Simulation summary

r2SCAN+rVV10 gives silver zinc gallium selenide (AgZnGaSe₃) (C222₁) a unit cell volume of 570.0 Å³ and a number of atoms in the cell of 24.

r2SCAN+U gives calcium iron oxide (Ca₂FeO₄) (Cmce) a unit cell volume of 333.8 Å³ and a number of formula units Z of 4.